{"compound": "wurtzite ZnTe", "space_group": "P63mc", "method": "r²SCAN", "unit cell volume (4 atoms) [Å³]": 114.4}
{"compound": "MgAl3SiO6(BO3)", "space_group": "Pnma", "method": "r²SCAN", "unit cell volume [Å³]": 653.4, "number of formula units Z": 4}
{"compound": "Ca2InGaP2", "space_group": "P4mm", "method": "r²SCAN", "unit cell volume [Å³]": 147.5, "number of formula units Z": 1}
{"compound": "Ta3NbP4", "space_group": "Imm2", "method": "GGA-PBEsol", "unit cell volume [Å³]": 248.0, "number of formula units Z": 2}
{"compound": "hcp Al", "space_group": "P63/mmc", "method": "GGA-PBEsol", "unit cell volume (2 atoms) [Å³]": 32.65, "volume per atom [Å³]": 16.33}
{"compound": "Pb2SnHfO6", "space_group": "P4/mmm", "method": "MACE-MPA-0 (machine-learned potential)", "unit cell volume [Å³]": 141.7, "number of atoms in the cell": 10}
{"compound": "MgPd2Ag6", "space_group": "C2/m", "method": "r²SCAN", "unit cell volume (Z = 2) [Å³]": 299.7, "volume per atom [Å³]": 16.65}
{"compound": "HfSi3C4", "space_group": "P3m1", "method": "GGA-PBEsol", "unit cell volume [Å³]": 93.06, "number of atoms in the cell": 8}
{"compound": "Sc2Ni2Sn", "space_group": "P4/mbm", "method": "LDA", "unit cell volume [Å³]": 158.7, "number of atoms in the cell": 10}
{"compound": "CaPdN", "space_group": "P4/mmm", "method": "r2SCAN+rVV10", "unit cell volume [Å³]": 48.15, "number of formula units Z": 1}
{"compound": "MnFe8Pt3Pd4", "space_group": "P4mm", "method": "GGA-PBEsol", "unit cell volume [Å³]": 210.6, "number of atoms in the cell": 16, "volume per atom [Å³]": 13.16}
{"compound": "Cu12Hg5BeSn6Se18S6", "space_group": "P1", "method": "r2SCANh", "unit cell volume [Å³]": 1114, "number of formula units Z": 1}
{"compound": "NaSn2As2", "space_group": "C2/m", "method": "GGA-PBE", "unit cell volume (10 atoms) [Å³]": 268.1}
{"compound": "TaSn3S7Se", "space_group": "P3m1", "method": "rev-vdW-DF2", "unit cell volume [Å³]": 271.2, "number of atoms in the cell": 12, "volume per atom [Å³]": 22.60}
{"compound": "CaYAl6", "space_group": "Pmm2", "method": "r²SCAN", "unit cell volume (8 atoms) [Å³]": 162.0}
{"compound": "CaSr3Zn2", "space_group": "P4mm", "method": "SevenNet-0 (machine-learned potential)", "unit cell volume [Å³]": 219.5, "number of formula units Z": 1}
{"compound": "PbGeP2", "space_group": "I-42d", "method": "GGA-PBEsol", "unit cell volume (16 atoms) [Å³]": 367.3}
{"compound": "Ba2SnTiO6", "space_group": "P4/mmm", "method": "GGA-PBEsol", "unit cell volume (Z = 1) [Å³]": 132.9}
{"compound": "MgAl3ZrN5", "space_group": "R3m", "method": "r²SCAN", "unit cell volume (hexagonal axes) [Å³]": 329.1, "number of atoms in the cell": 30, "volume per atom [Å³]": 10.97}
{"compound": "Ag3Cd2RuO6", "space_group": "C2/m", "method": "r²SCAN", "unit cell volume (Z = 2) [Å³]": 350.9, "volume per atom [Å³]": 14.62}
{"compound": "AlNbO4", "space_group": "C2/c", "method": "r²SCAN", "unit cell volume (Z = 4) [Å³]": 226.9, "volume per atom [Å³]": 9.454}
{"compound": "MgIrZn2", "space_group": "I-4m2", "method": "r2SCAN+SOC", "unit cell volume [Å³]": 115.4, "number of atoms in the cell": 8, "volume per atom [Å³]": 14.42}
{"compound": "Y4InGa", "space_group": "P21/m", "method": "r²SCAN", "unit cell volume [Å³]": 336.5, "number of formula units Z": 2}
{"compound": "LiCaCd2", "space_group": "Fm-3m", "method": "r²SCAN", "unit cell volume (Z = 4) [Å³]": 381.8}
{"compound": "TiO", "space_group": "P-62m", "method": "LDA", "unit cell volume [Å³]": 59.02, "number of atoms in the cell": 6}
{"compound": "PbSn9O20", "space_group": "P2/m", "method": "r2SCAN+rVV10", "unit cell volume (30 atoms) [Å³]": 365.4}
{"compound": "ordered Sn0.125Si0.875", "space_group": "P3m1", "method": "GGA-PBEsol", "unit cell volume [Å³]": 172.9, "number of atoms in the cell": 8, "volume per atom [Å³]": 21.61}
{"compound": "MnAl12", "space_group": "Im-3", "method": "r²SCAN", "unit cell volume [Å³]": 414.7, "number of formula units Z": 2}
{"compound": "Zr5Ir6Ge6", "space_group": "Im-3m", "method": "GGA-PBE", "unit cell volume (Z = 2) [Å³]": 583.1}
{"compound": "Ti6GaC", "space_group": "R-3", "method": "GGA-PBEsol", "unit cell volume (hexagonal axes, Z = 3) [Å³]": 362.4}
{"compound": "Rb3MgH5", "space_group": "I4/mcm", "method": "r2SCAN+rVV10", "unit cell volume (36 atoms) [Å³]": 742.7}
{"compound": "Sn2PbSi", "space_group": "R3m", "method": "LDA", "unit cell volume (hexagonal axes) [Å³]": 726.5, "number of atoms in the cell": 24}